Calculated properties

At the DFT-r2SCAN level, AuCa2Pt3Si4 (P-4m2, tetragonal) shows a bare conduction-electron plasma energy Ep of 5.03 eV, a lowest bare plasma energy over all polarisations of 2.65 eV, a lowest-energy plasmon of 17.27 eV, a localized surface plasmon resonance quality factor −ε1/ε2 at 633 nm of 0.84, a percentage of solar radiation absorbed by an opaque slab of 34 % and a light transmittance τv of a 10 nm layer of 39 %.

According to DFT-r2SCAN, La3Pt8Zn (R3m, rhombohedral) has a bare conduction-electron plasma energy Ep of 3.15 eV, a lowest bare plasma energy over all polarisations of 3.01 eV, a lowest-energy plasmon of 11.69 eV, a percentage of solar radiation absorbed by an opaque slab of 44 %, a light transmittance τv of a 10 nm layer of 21 % and a spectral extent of optical hyperbolicity of 0.00 eV.